DFT results

| formula | space group | method | remark | result |
|---|---|---|---|---|
| In₄S₃ | P2/m | r2SCAN | - | conventional cell volume (28 atoms) 763.6 Å³ |
| Cs2PtF6 | P-3m1 | r2SCAN | - | conventional cell volume 168.3 Å³; number of formula units Z 1; volume per atom 18.70 Å³ |
| SnZnO₂ | P4/nmm | MACE-MPA-0+D3(BJ) (machine-learned potential) | - | conventional cell volume (Z = 2) 118.9 Å³ |
| Ga₂IrY₈ | C2/m | r2SCAN | - | conventional cell volume (22 atoms) 591.4 Å³; volume per atom 26.88 Å³ |
| Sn2Ge5Si | Pm | GFN1-xTB (tight binding) | - | conventional cell volume 406.9 Å³; number of atoms in the cell 16 |
| SnGe₂Te₃ | P-3m1 | PET-MAD-S 1.6 (machine-learned potential) | - | conventional cell volume (6 atoms) 171.1 Å³ |
| AgCuGe₂N₂O₂ | Pm | r2SCAN | - | conventional cell volume (8 atoms) 111.6 Å³ |
| Mg₆Sb₂N | Fm-3m | LAK | - | conventional cell volume 699.3 Å³; number of formula units Z 4 |
| Ga₃BAs₄ | P-43m | PBEsol | - | conventional cell volume (Z = 1) 161.2 Å³ |
| antiferrodistortive TiSrO₃ | - | PBE | - | conventional cell volume 244.5 Å³; number of atoms in the cell 20; volume per atom 12.23 Å³ |
| ZrHfSe₄ | Cmmm | PET-OMAD-S (machine-learned potential) | - | conventional cell volume 306.2 Å³; number of formula units Z 2 |
| wurtzite AlN | - | HISS | - | conventional cell volume 40.94 Å³; number of atoms in the cell 4 |
| LiKTe | Pnma | PBEsol | - | conventional cell volume (Z = 4) 336.9 Å³ |
| Hf₃CaN₄ | P6₃/mmc | PBEsol | - | conventional cell volume 192.3 Å³; number of atoms in the cell 16 |
| SnBa | Cmcm | PBEsol | - | conventional cell volume (Z = 4) 304.8 Å³; volume per atom 38.10 Å³ |
| LiB₃F₁₀ | P1 | r2SCAN | - | conventional cell volume (Z = 1) 168.1 Å³ |
| CuCoHf₂ | Fm-3m | HSE06 | - | conventional cell volume 258.4 Å³; number of formula units Z 4 |
| Pt₂EuAs₂ | P4/nmm | r2SCAN | - | conventional cell volume 195.6 Å³; number of formula units Z 2 |
| TaSm₂PrO₇ | Cmcm | PBE0 | - | conventional cell volume 620.4 Å³; number of formula units Z 4 |
| PbSn3S6 | P21/m | r2SCAN+rVV10 | - | conventional cell volume (Z = 2) 485.0 Å³; volume per atom 24.25 Å³ |
| Ge₂SbGaTe₅ | P3m1 | LDA | - | conventional cell volume 242.5 Å³; number of atoms in the cell 9; volume per atom 26.95 Å³ |
| AgNaCl₂ | R3m | WC | - | conventional cell volume (hexagonal axes) 333.0 Å³; number of atoms in the cell 12; volume per atom 27.75 Å³ |
| TiSnSr₂O₆ | Pmm2 | PBEsol | doubtful | conventional cell volume (10 atoms) 126.5 Å³ |
| In3Ga2P2Bi3 | C2 | PBEsol | - | conventional cell volume (Z = 2) 596.8 Å³ |